Calculated properties

formula; symmetry; method; remark; result
CoAg3Cu2; C2/m; PET-OMat-S (machine-learned potential); -; "cell volume 177.1 Å³; number of formula units Z 2"
M'-yttrium orthotantalate; P2/c; PET-OMAD-S (machine-learned potential); -; cell volume (Z = 2) 145.2 Å³
Hf2Bi3Sb3; Cm; PET-OMat-S (machine-learned potential); -; "cell volume 431.1 Å³; number of formula units Z 2"
rocksalt lithium chloride; -; optB86b-vdW; -; "cell volume 132.2 Å³; number of formula units Z 4"
Sr2HfH8; C2/m; r2SCAN meta-GGA; -; cell volume (22 atoms) 279.9 Å³
CoPd4In; Cmmm; PET-OMat-S (machine-learned potential); -; cell volume (Z = 2) 185.6 Å³
CaV2O4; P1; r2SCAN+U; -; "cell volume 508.6 Å³; number of formula units Z 6"
Pd5PbSb; P4/mmm; r2SCAN meta-GGA; -; "cell volume 125.2 Å³; number of formula units Z 1; volume per atom 17.89 Å³"
YPdSn2; P4/nmm; DFT (PBEsol); -; cell volume (Z = 2) 178.1 Å³
IrAuZn2; Cmmm; r2SCAN meta-GGA; -; cell volume (8 atoms) 115.5 Å³
Mg4Os2Be; I4/mmm; r2SCAN+rVV10; -; cell volume (Z = 2) 258.7 Å³
GdRhGa; P-62m; BEEF-vdW; -; "cell volume 179.3 Å³; number of formula units Z 3"
BeCd2Zn5S8; R3m; r2SCAN meta-GGA; -; cell volume (hexagonal axes, Z = 3) 973.2 Å³
ZnIn; R-3m; r2SCAN+rVV10; -; cell volume (hexagonal axes, 6 atoms) 120.5 Å³
PbSn3Se2S2; Cmmm; LAK; -; "cell volume (Z = 2) 454.6 Å³; volume per atom 28.41 Å³"
Ti2FePt; P4/mmm; WC; -; cell volume (Z = 1) 55.35 Å³
SrMg3O4; Cmmm; BEEF-vdW; -; cell volume (Z = 2) 189.0 Å³
Ti2MoIr2CoAl2; P-4m2; r2SCAN meta-GGA; doubtful; cell volume (8 atoms) 113.0 Å³
niningerite (magnesium monosulfide); -; MACE-MPA-0 (machine-learned potential); -; "cell volume 141.8 Å³; number of formula units Z 4"
Ca5Au2Sb; I4/mcm; r2SCAN meta-GGA; -; "cell volume 923.5 Å³; number of atoms in the cell 32"
KBiRu2O6; P4/mmm; r2SCAN meta-GGA; -; "cell volume 120.8 Å³; number of atoms in the cell 10"
Na2Ni2(SO4)3; C2/c; r2SCAN+U; -; "cell volume 937.1 Å³; number of formula units Z 4"
zinc silicon nitride; P3m1; PET-OMAD-S (machine-learned potential); -; cell volume (Z = 1) 41.86 Å³
CsRbMnHgF6; P4/nmm; PBE+U; doubtful; "cell volume 360.4 Å³; number of formula units Z 2"
K3Mg2ZnAs3O12; C2; HSE06 hybrid DFT; -; cell volume (Z = 2) 742.5 Å³
MoReTe4; P-6m2; rVV10; -; cell volume (6 atoms) 161.0 Å³
Ga5RuO4; P-1; r2SCAN meta-GGA; -; cell volume (Z = 6) 694.8 Å³
ScZrRuCo; P4mm; r2SCAN+rVV10; -; "cell volume (Z = 1) 64.21 Å³; volume per atom 16.05 Å³"
ReFePt4Ga2; R-3m; DFT (PBEsol); doubtful; cell volume (hexagonal axes, Z = 3) 350.1 Å³
BaRhH3; C2221; r2SCAN meta-GGA; -; "cell volume 292.2 Å³; number of atoms in the cell 20"
KCu2RuBr8; P-1; r2SCAN+rVV10; -; "cell volume 337.7 Å³; number of atoms in the cell 12"
strontium tetraborate; P1; DFT (PBE); -; cell volume (12 atoms) 133.7 Å³